Computed values

With HSE06+D3, we obtain for Bi₇PbO₈Cl₈ (P4mm, tetragonal) a V/N of 18.0 Å³/atom.

With r²SCAN, we obtain for RuSi₁₄H₁₂ (P3, trigonal) (spin polarization neglected) a V/N of 15.4 Å³/atom.

Calculations on TaNbPtAu (P4mm) with r²SCAN yield a V/N of 17.2 Å³/atom.

Calculations on aleksite (Bi₂PbTe₂S₂) with r2SCAN+rVV10 yield a V/N of 30.3 Å³/atom.